Compound, Space group, Theory, Result
triclinic Ag2Al2Mg, "P-1, No. 2", DFT (PBEsol), unit cell volume (5 atoms) 86.04 Å³
CuNb2O6, C2/c, HSE06 hybrid DFT, unit cell volume 447.5 Å³; number of formula units Z 4
rhombohedral ClGaS, "R3m, No. 160", PET-OMat-S+D3(BJ) (machine-learned potential), unit cell volume (hexagonal axes) 211.7 Å³; number of formula units Z 3
VW2CN2, P3m1, DFT (PBEsol), unit cell volume (6 atoms) 58.06 Å³
LiNbO3-type FeInO3, -, r2SCAN meta-GGA, "unit cell volume (hexagonal axes, Z = 6) 338.7 Å³; volume per atom 11.29 Å³"
rhombohedral Al12MgO24Se2Sr7, "R3m, No. 160", r2SCAN meta-GGA, "unit cell volume (hexagonal axes, Z = 3) 2350 Å³"
tetragonal O6Sr2TiZr, "P4/mmm, No. 123", DFT (PBEsol), unit cell volume 129.7 Å³; number of formula units Z 1
hexagonal GeTe, "P63/mmc, No. 194", rev-vdW-DF2, unit cell volume 109.4 Å³; number of formula units Z 2; volume per atom 27.35 Å³
rhombohedral Sc2SiTe, "R3m, No. 160", DFT-LDA, "unit cell volume (hexagonal axes, Z = 3) 259.8 Å³"
cubic CaCu6O8, "Fm-3m, No. 225", r2SCAN meta-GGA, unit cell volume (Z = 4) 767.4 Å³; volume per atom 12.79 Å³
SrCaZrTiO6, I-4, r2SCAN meta-GGA, unit cell volume 250.2 Å³; number of formula units Z 2
rhombohedral Al14Co15Ga4Mn4, "R-3m, No. 166", r2SCAN meta-GGA, "unit cell volume (hexagonal axes, Z = 3) 1320 Å³"
orthorhombic La2Mg, "Cmcm, No. 63", SevenNet-l3i5 (machine-learned potential), unit cell volume 397.7 Å³; number of atoms in the cell 12
rhombohedral Mn4N5Ni, "R-3m, No. 166", r2SCAN meta-GGA, "unit cell volume (hexagonal axes, 30 atoms) 270.3 Å³"
monoclinic Ba2La2O5, "P21/c, No. 14", SevenNet-l3i5 (machine-learned potential), unit cell volume (Z = 2) 337.5 Å³
rhombohedral Cr2Ta3, "R-3m, No. 166", PET-OMat-S (machine-learned potential), "unit cell volume (hexagonal axes, Z = 3) 234.1 Å³; volume per atom 15.61 Å³"